Calculated properties

AgAuTeSe3 (P21/m) by r2SCAN+rVV10 => average Bader volume per Ag atom 21.6 Å³, average Bader volume per Au atom 22.3 Å³, average Bader volume per Te atom 28.2 Å³, average Bader volume per Se atom 25.8 Å³